{"formula": "HfTiNi2W2", "sg": "#44", "xc": "PET-OMat-S (machine-learned potential)", "cell volume [Å³]": 187.3, "number of formula units Z": 2, "volume per atom [Å³]": 15.61}
{"formula": "Na2MnScO3F", "sg": "#186", "xc": "r²SCAN+U", "cell volume (Z = 2) [Å³]": 193.4}